Computed values

Crystal  Symmetry  Theory  Cell volume per atom [Å^3/atom]
PdPtZn2  P4/mmm, #123  r²SCAN  14.0
Na2HfWO6  R-3, #148  PBEsol  12.0
Fe2Pd8Te  C2/m, #12  r²SCAN  15.3
Rb2Tl3InCl6  C2/m, #12  r2SCAN+rVV10  33.0